Computed values

CoAsS (space group Pca2₁); r2SCAN+rVV10; magnetic moment per formula unit: 0.00 μB
Li4Al3H3 (space group R-3m); r2SCAN+rVV10; magnetic moment per formula unit: 0.00 μB
V-Rh-Zn compound VRh₂Zn (space group Fm3̄m); r2SCAN; magnetic moment per formula unit: 0.93 μB
lithium vanadium oxide LiV₇O₁₆ (space group Pm); r2SCAN+U (remark: the magnetic order is undecided); magnetic moment per formula unit: 4.00 μB